First-principles data

Q: What does vdW-DF3-opt1 give for AlPd$_7$ (#225)?
A: The mean density of states in a window of roughly ±0.2 eV centred on E$_F$ is 1.339 states/eV per atom.

Task: estimate the r2SCAN + spin-orbit coupling result for TmMgSn (I4/mmm) (remark: The undoped crystal's own electrons and holes change the coefficient by 10 μV/K or more up to 10²⁰ per cm³ at 300 K, up to 10²¹ at 600 K and up to 10²¹ at 900 K, and the second set's often at heavier doping and lower temperature too. Those values hang on the overlap, and on giving electrons and holes the same relaxation time. r2SCAN can close a real gap. In the DFT code and without spin-orbit coupling, HSE06 gives these bands no gap).
Answer: intrinsic σ/τ at 300 K 190 ×10¹⁸ per Ω m s, intrinsic σ/τ at 600 K 190 ×10¹⁸ per Ω m s and intrinsic σ/τ at 900 K 200 ×10¹⁸ per Ω m s

Task: estimate the Eliashberg theory (on r2SCAN's linear response, with PBEsol's spin-orbit correction) result for Bi$_2$SeY$_3$ (#12) (spin-orbit: if heavy).
Answer: superconducting critical temperature T$_c$ (isotropic Migdal–Eliashberg, r2SCAN, with any spin–orbit coupling correction) 0.0 K, anisotropic Eliashberg Tc with the r2SCAN functional (incl. SOC correction, if any) 0.0 K, electron-phonon coupling strength from r²SCAN with any correction for spin-orbit interaction 0.30, ω$_{log}$ (r2SCAN, with any SOC correction) 13.1 meV, Sommerfeld constant from r2SCAN with any spin-orbit coupling correction included 6.21 mJ/(mol K²) and electron–phonon coupling constant times mean square phonon energy 63.5 meV²

Q: What does r2SCAN give for K2AsBr5 (C2) (remark: without LO-TO splitting)?
A: The highest Γ-point phonon frequency is 238 cm^-1.

Task: estimate the HSE06 result for phosphorus substituting for silicon in CdCu$_2$Se$_3$SiTe (#8).
Answer: E(+/0) - E$_{VBM}$ 0.97 eV, E$_{CBM}$ - E(+/0) 0.40 eV, E(0/−) - E$_{VBM}$ 1.32 eV and E$_{CBM}$ - E(0/−) 0.05 eV

Task: estimate the r2SCAN result for Ir$_2$MgSi (#123).
Answer: formation energy -0.63 eV per atom

Q: What does r2SCAN+rVV10 give for C5H8FNO2 (P212121)?
A: The bulk modulus is 24 GPa.

Task: estimate the r2SCAN result for As$_2$BaPd$_6$ (#123).
Answer: unscreened Drude plasma energy 3.35 eV, minimum unscreened plasma energy over polarizations 2.76 eV, lowest-energy plasmon 20.00 eV, Q$_{LSP}$ (−ε′/ε″) at 633 nm 0.28, solar absorptance at zero transmittance 40 % and visible light transmittance of a 10 nm film 25 %

Task: estimate the r2SCAN result for Al$_2$PdY$_6$ (#136).
Answer: formation energy -0.37 eV per atom

Task: estimate the r2SCAN+rVV10 result for Fm-3m CoSi2(111) on R-3m Ba3P2O8(0001) (remark: this method failed a lab check: work of separation).
Answer: ideal work of separation 0.34 J m⁻²

Q: What does r2SCAN shifted to the HSE06 gap give for F$_5$HfRb (#64)?
A: The direct absorption edge (α = 1 μm⁻¹) is 9.51 eV, the calculated onset–gap separation (E$_{onset}$ − E$_{gap}$) is 0.40 eV, the direct absorption edge (α = 10 μm⁻¹) is 9.88 eV, the direct absorption coefficient at 589 nm is 0.00 per μm and the η$_{max}$ of an ideal 0.5 μm thick solar cell (direct transitions only) is 0.0 %.

Q: What does r2SCAN give for MgO$_4$Ru (#30)?
A: The average vibrational frequency of the magnesium atoms is 308 cm^-1, the average vibrational frequency of the ruthenium atoms is 247 cm^-1 and the average vibrational frequency of the oxygen atoms is 434 cm^-1.

Q: What does r2SCAN+rVV10 give for recoil-free γ-ray resonance absorption by antimony-121 in F$_{12}$IrSbXe (#9)?
A: The Sb Mössbauer shift δ (w.r.t. InSb) is 9.59 mm/s, the Sb quadrupole interaction eQV_zz is -5.98 mm/s, the EFG tensor eigenvalue V$_{zz}$ for Sb is 13.6 ×10²¹ V/m² and the EFG asymmetry parameter η at the Sb site is 0.08.

Q: What does r2SCAN give for AlBaGa (#5)?
A: The Ba 5d partial density of states at the Fermi level per eV per Ba atom is 0.32, the Ga 4s partial density of states at the Fermi level per eV per Ga atom is 0.014, the Ga 4p partial density of states at the Fermi level per eV per Ga atom is 0.21 and the Al 3p partial density of states at the Fermi level per eV per Al atom is 0.22.

Q: What does r2SCAN with HSE06 band edges give for carbon substituting for oxygen in Cd$_2$O$_{17}$P$_6$ (#14) (2a site, fractional coordinates 0, 0, 0, growth limit where the defect forms most readily) (remark: By its imaginary polar vibration the perfect crystal would distort at 0 K, and these numbers are for the undistorted form)?
A: The defect formation energy at mid-gap is 3.89 eV.

Q: What does r2SCAN give for ordered Hf$_{0.5}$Zr$_{2.5}$In$_2$ (#123)?
A: The ⟨V$_{Bader}$⟩(Hf) is 22.1 Å^3, the ⟨V$_{Bader}$⟩(Zr) is 19.4 Å^3 and the ⟨V$_{Bader}$⟩(In) is 25.9 Å^3.